CeYBr6 (C2/m) by r2SCAN+rVV10 => volume of the unit cell 558.4 Å³, number of atoms in the cell 16
Pr2NiPtO6 (P21/c) by PBE+U => unit cell volume (20 atoms) 252.2 Å³